compound & method & remark & result \\
\hline
Hf(0001) on top of MoN(10−11) & r2SCAN+rVV10 & this method failed its lab check & work of separation 4.72 J/m²; work of adhesion (at most twice the metal's surface energy) 4.33 J/m²; contact angle 0 degrees \\
P63/mmc Hf(0001) on Pm-3m BaSnO3(100), fit 3 & r2SCAN+rVV10 & this method failed a lab check: work of separation & work of separation 1.59 J/m² \\